DFT results

We ran r2SCAN on stannite-type Cu₂ZnGeTe₄ and found that its unit cell volume (16 atoms) is 435.1 Å³ and its volume per atom is 27.20 Å³.
When orthorhombic Y₄InTe₃ in Cmmm is calculated with r2SCAN+rVV10, the unit cell volume is 470.1 Å³ and the number of formula units Z is 2.
We ran LDA on trigonal Sn₃Pb₃Si₂ in P3m1 and found that its unit cell volume is 244.9 Å³ and its number of formula units Z is 1.
We ran PET-OMat-S (machine-learned potential) on hexagonal NiAuCu₃In in P-6m2 and found that its unit cell volume is 86.71 Å³ and its number of atoms in the cell is 6.
We ran r2SCAN+D3(BJ) on Ge2TeS2Se in Cm and found that its unit cell volume is 361.7 Å³ and its number of formula units Z is 2.
We ran SCAN on hexagonal LiY₃S₃TeSe in P-6 and found that its unit cell volume (Z = 1) is 327.2 Å³.
When monoclinic Cu₂ZnGeSeS₃ in Cm is calculated with HSE06, the unit cell volume is 314.4 Å³ and the number of formula units Z is 2.
We ran PET-OMat-S (machine-learned potential) on tetragonal Pd₂InCu₃ in P4/mmm and found that its unit cell volume (6 atoms) is 88.04 Å³ and its volume per atom is 14.67 Å³.
When orthorhombic CoPtNi₂Si₅ in Imm2 is calculated with r2SCAN, the unit cell volume is 239.2 Å³ and the number of atoms in the cell is 18.
We ran rev-vdW-DF2 on monoclinic SnGe₃Se₂Te₂ in Pm and found that its unit cell volume is 213.7 Å³ and its number of formula units Z is 1.
When CsCl-type thallium bromide is calculated with PBEsol, the unit cell volume (2 atoms) is 59.69 Å³ and the volume per atom is 29.84 Å³.
When ZrAg2Si2 in Fmmm is calculated with PBEsol (remark: doubtful: it relaxed to a cell whose proportions differ from the given one's by over 8%), the unit cell volume (20 atoms) is 332.1 Å³.
We ran LAK on tetragonal MgScHf in I4mm and found that its unit cell volume (6 atoms) is 141.0 Å³.
We ran r2SCAN on orthorhombic Mg₃Hg₂Ga in Pmma and found that its unit cell volume is 239.3 Å³, its number of formula units Z is 2 and its volume per atom is 19.94 Å³.
When hexagonal tin carbide in P6₃mc is calculated with PBEsol, the unit cell volume (8 atoms) is 127.0 Å³.
When rhombohedral SrCd₂I₆ in R-3m is calculated with HSE06+D3, the unit cell volume (hexagonal axes) is 990.1 Å³ and the number of atoms in the cell is 27.